Calculated properties

Compound & Symmetry & Theory & Result \\
\hline
tetragonal Au5SiP & #123 & r2SCAN & conventional cell volume (7 atoms) 124.4 Å³; volume per atom 17.76 Å³ \\
hexagonal YbGa2 & #191 & r2SCAN & volume of the conventional unit cell 61.26 Å³; number of formula units Z 1 \\
tetragonal Li4OBr2 & #139 & PBEsol & unit cell volume (Z = 2) 205.3 Å³ \\
Pb4Sn3S7 & Imm2 & PBEsol & cell volume V (28 atoms) 694.6 Å³ \\